CaPt$_3$Si (calcium platinum silicide) (I4mm, tetragonal) was studied in r²SCAN, where its cell volume equals 177.8 Å³ and its number of formula units Z equals 2.
Within r²SCAN, MnP-type IrSi (Pnma, orthorhombic) is found to have a unit cell volume of 113.1 Å³ and a number of formula units Z of 4.
cubic SrRuO3 (Pm-3m) was studied in BLYP (remark: doubtful), where its unit cell volume equals 65.09 Å³ and its number of formula units Z equals 1.
Ta$_3$SiN (Cmcm, orthorhombic) was studied in r²SCAN, where its unit cell volume (Z = 4) equals 277.6 Å³.
Within r2SCAN+rVV10, antiperovskite Lu$_3$InN (Pm-3m, cubic) is found to have a unit cell volume of 99.73 Å³ and a number of atoms in the cell of 5.
Within r²SCAN, CeNi$_2$ intermetallic (Fd-3m, cubic) is found to have a cell volume of 361.4 Å³, a number of atoms in the cell of 24 and a volume per atom of 15.06 Å³.
Within r²SCAN, Ca$_2$Mg$_3$Sn$_4$ intermetallic (Cmce, orthorhombic) is found to have a unit cell volume (Z = 4) of 946.1 Å³.
Li$_2$IrGa intermetallic (F-43m, cubic) was studied in r²SCAN, where its unit-cell volume (Z = 4) equals 209.6 Å³ and its volume per atom equals 13.10 Å³.
Within GGA-PBE, B3 BeSe is found to have a unit cell volume of 138.8 Å³ and a number of formula units Z of 4.
Mg$_2$ZnCdSSe$_3$ (Cm, monoclinic) was studied in GGA-PBEsol, where its unit cell volume equals 792.4 Å³, its number of atoms in the cell equals 32 and its volume per atom equals 24.76 Å³.
Within r2SCAN+rVV10, Pt$_2$AgCd intermetallic (R-3m, rhombohedral) is found to have a unit cell volume (hexagonal axes) of 195.2 Å³ and a number of atoms in the cell of 12.
CaB$_2$C$_6$ (Amm2, orthorhombic) was studied in r²SCAN, where its cell volume V equals 206.1 Å³ and its number of formula units Z equals 2.
Within PBE+D3(BJ), B$_2$SbP (P-4m2, tetragonal) is found to have a unit-cell volume of 57.28 Å³, a number of atoms in the cell of 4 and a volume per atom of 14.32 Å³.
Co$_2$Si (cobalt silicide) (P6$_3$/mmc, hexagonal) was studied in GGA-PBE, where its cell volume V equals 63.98 Å³, its number of atoms in the cell equals 6 and its volume per atom equals 10.66 Å³.
Within r²SCAN, Li$_2$SnO$_3$ (lithium tin oxide) (Cmc2$_1$, orthorhombic) is found to have a volume of the unit cell of 284.5 Å³, a number of atoms in the cell of 24 and a volume per atom of 11.85 Å³.
LaThSb$_2$ (lanthanum thorium antimonide) (R-3m, rhombohedral) was studied in r2SCAN+rVV10, where its unit cell volume (hexagonal axes) equals 399.1 Å³, its number of atoms in the cell equals 12 and its volume per atom equals 33.26 Å³.
MgGeTeO6 (P312) was studied in HSE, where its unit cell volume equals 97.00 Å³, its number of formula units Z equals 1 and its volume per atom equals 10.78 Å³.
Within PET-OMAD-S+D3(BJ) (machine-learned potential), TaTe4I (P-1) (remark: doubtful: it relaxed to a cell whose proportions differ from the given one's by over 8%) is found to have a cell volume (Z = 2) of 334.2 Å³.
HfRu2Ge (Fm-3m) was studied in PET-OMAD-S (machine-learned potential), where its volume of the conventional unit cell (Z = 4) equals 236.5 Å³.
Bi$_2$RuAlO$_6$ (bismuth ruthenium aluminum oxide) (I4/m, tetragonal) was studied in LDA, where its cell volume (20 atoms) equals 222.0 Å³.
Within GGA-PBEsol, Sc$_2$O$_2$ClI (P4mm, tetragonal) is found to have a cell volume of 111.5 Å³, a number of atoms in the cell of 6 and a volume per atom of 18.59 Å³.
Within GGA-PBE, corundum-type In$_2$O$_3$ (R-3c, rhombohedral) is found to have a unit-cell volume (hexagonal axes, Z = 6) of 398.3 Å³ and a volume per atom of 13.28 Å³.
GaAlN$_2$ (gallium aluminum nitride) (P3m1, trigonal) was studied in r²SCAN, where its volume of the conventional unit cell equals 43.58 Å³ and its number of formula units Z equals 1.
Within GGA-PBE, Li4Zn3CdAs4 (P-43m) is found to have a unit-cell volume of 223.0 Å³, a number of formula units Z of 1 and a volume per atom of 18.58 Å³.